Formula & Symmetry & Functional & Bader volume averaged over Sr sites [Å^3] & Bader volume averaged over Ag sites [Å^3] & Bader volume averaged over In sites [Å^3] & Bader volume averaged over Sn sites [Å^3] \\
\hline
SrAgInSn2 & I-4m2 & DFT (r2SCAN) & 22.3 & 25.6 & 26.9 & 32.8 \\